First-principles data

r2SCAN predicts that Na2FeIO6 in P21/c, no. 14 has a density of 4.94 g/cm³, an energy above competing phases of 12 meV/atom and a cohesive energy of 3.73 eV/atom. HSE06 gives MgZrN2 in R-3m, no. 166 a calculated least direct gap of 3.21 eV and a density of 5.24 g/cm³. r2SCAN predicts that TlBF4 in I41/amd has a net magnetic moment of 0.00 μB/atom. r2SCAN gives KInCl4 in Cmcm, no. 63 a formation energy of -1.67 eV/atom. r2SCAN0 predicts that GeSi2O6 in C2 has a formation energy of -2.66 eV/atom. r2SCAN gives Pt2Si in I4/mmm (+3% biaxial strain in the (001) plane, other dimensions held) (remark: without LO-TO splitting) a highest zone-center phonon frequency of 283 cm-1. PBEsol gives YZn in Pm-3m, no. 221 (lattice fixed to that of YCd) a density of states within about 0.2 eV of the Fermi level of 1.137 states/eV per atom and a mean Fermi velocity of 3.176 10⁵ m/s. r2SCAN+D4 predicts that HgI2 in Pa-3, no. 205 has a density of 5.65 g/cm³ and an energy above competing phases of 53 meV/atom. Experiment gives HgI2 (P42/nmc) a density of 6360 kg/m³, or 6.36 g/cm³ (298 K).